Computed values

Q: What does r2SCAN+rVV10 give for Pd2SBr2 in I41/amd?
A: The energy above hull (E_hull) is 62 meV atom⁻¹, the atomisation energy per atom is 3.35 eV/atom and the calculated density is 4.70 g/cc.

Task: estimate the HSEsol result for AgCuAl2 in Pmmm.
Answer: calculated bandgap energy 0.00 eV